Calculated properties

compound, symmetry, theory, C44 [GPa], ν (Hill average), isotropic aggregate V_P [km/s], v_t (polycrystal) [km/s], θ_D^el [K]
ScTa2In4, I4/mmm, PET-MAD-S 1.6 (machine-learned potential), 48.51, 0.275, 4.311, 2.402, 288.8